Simulation summary

- Sc3Cu2CsTe6 (C2/m, no. 12): HSE06 + SOC intrinsic Seebeck coefficient along the direction of highest electrical conductivity at 300 K 557 uV/K, intrinsic Seebeck coefficient along the direction of highest electrical conductivity at 600 K 286 uV/K, intrinsic Seebeck coefficient along the direction of highest electrical conductivity at 900 K 180 uV/K, undoped Seebeck coefficient along the second-best conducting direction at 300 K -151 uV/K, undoped Seebeck coefficient along the second-best conducting direction at 600 K -138 uV/K, undoped Seebeck coefficient along the second-best conducting direction at 900 K -126 uV/K
- monoclinic hafnium oxide (P21/c, no. 14), substitutional Ba on the Hf site complexed with substitutional In on the Hf site: PBE0 (remark: the host may rearrange around Ba_Hf–In_Hf(-1)) (−/3−) CTL above the VBM 2.47 eV
- Ti2SbP (P63/mmc): PBEsol + SOC ħω_max 52 meV
- AgPd2Zr2 (P4/mbm, no. 127): DFT-r2SCAN plasma energy 3.61 eV, rms band velocity at the Fermi level 3.50 ×10⁵ m/s, figure of merit ρ_0λ 14.0 ×10⁻¹⁶ Ω m², ω_p,min 3.43 eV, ω_p,max 3.95 eV, figure of merit ρλ along the optimal transport axis 14.0 ×10⁻¹⁶ Ω m²
- K4Si23 clathrate: DFT-PBE ΔE_f 0.0 eV atom⁻¹
- amorphous Al2O3, interstitial Cl: DFT-HSE06 (remark: this method missed its lab check; a learned potential made the glass) σ[ε_vert(+1→0) − E_VBM] over sites 0.43 eV, σ[ε_vert(0→-1) − E_VBM] over sites 0.42 eV
- Ta3As (C2/c, no. 15): DFT-r2SCAN ρλ along the worst axis 42.5 ×10⁻¹⁶ Ω m²
- Zn5AgPd4 (P4/mmm, no. 123): DFT-r2SCAN mean atomic volume 14 Å³/atom
- ZnRu3Nb8 (P4/mmm, no. 123): DFT-PBEsol (remark: without LO-TO splitting) highest Γ-point phonon frequency 252 cm⁻¹
- IrSrGe (P-6m2, no. 187): DFT-r2SCAN T_lum (film thickness 10 nm) 35 %, hyperbolic bandwidth 0.30 eV, absorptive part ε_2 of the interband dielectric function averaged from 800 to 2500 nm 8.2
- Cs4KH5 (R-3m): r²SCAN+SOC ΔE_f -0.3 eV atom⁻¹
- SrNb2O11P2 (R-3m, no. 166): DFT-r2SCAN (remark: has imaginary modes) min. phonon freq. (imag. as negative) -110 cm⁻¹, largest phonon frequency in the Brillouin zone 1219 cm⁻¹, highest longitudinal-optic mode frequency at the Brillouin zone centre 1219 cm⁻¹
- AcCsTe2 (Fd-3m, no. 227): r²SCAN+rVV10 ΔE_f -1.8 eV atom⁻¹
- In2Ti2O7 (C2/m), at 600 K: DFT-r2SCAN size of cubic forces relative to harmonic forces in per cent for classical thermal motion 21, four-phonon scattering as a percentage of all scattering of heat-carrying phonons 18, coherence contribution to lattice thermal conductivity in percent 20
- double perovskite strontium aluminum tantalate: r²SCAN shifted to the HSE06 gap long-wavelength index of refraction 1.98, optical dielectric constant 3.90, real part of the complex refractive index at 589 nm 2.01, V_d 40, direct absorption onset at α = 1 μm⁻¹ 5.52 eV, calculated E_onset − E_g 0.29 eV
- RhNi6Co2 (C2/m, no. 12): r²SCAN + SOC orbital magnetic moment of cobalt with spins along [4 0 −3] 0.086 Bohr magnetons
- Zn4CuY (R3m, no. 160): SevenNet-l3i5 (machine-learned potential) lowest zone-centre optic mode frequency (negative when imaginary) 38.40 cm⁻¹
- AlRuNbMg (F-43m, no. 216): DFT (LDA) VRH shear modulus G 74.71 GPa, Hill Young's modulus E_H 196.1 GPa, elastic stiffness c11 227.6 GPa, elastic stiffness c12 147.4 GPa, elastic stiffness c44 113.2 GPa
- Cd2MgTe3 (Imm2, no. 44): PET-MAD-S 1.6 (machine-learned potential) compression modulus 37 GPa
- Cr2MnRb2Se6 (C2/m, no. 12): r²SCAN+rVV10 depth of the other spin channel's band edge below the valence band maximum 0.14 eV, absolute difference between majority- and minority-spin CBM energies 0.73 eV
- WS2 on HfS2: r²SCAN+rVV10 with HSE06 band edges CBO (WS2 relative to HfS2) 1.06 eV
- Al3In3P2As4 (C222, no. 21), neutral Al antisite on the In site (next to 2 As and 2 P), 24-atom simulation cell, with respect to the elemental phases: PBEsol+D3 (remark: doubtful: it includes the strain energy of another functional's geometry) formation enthalpy -0.4 eV
- Eu2H3Cl (P-3m1): DFT-r2SCAN average Bader charge of Eu 1.45 e, average Bader charge of H -0.68 e, average Bader charge of Cl -0.85 e
- Sc2CS (I-42d, no. 122): PET-OMat-S+D3(BJ) (machine-learned potential) lowest zone-centre optic mode frequency (negative when imaginary) 122.3 cm⁻¹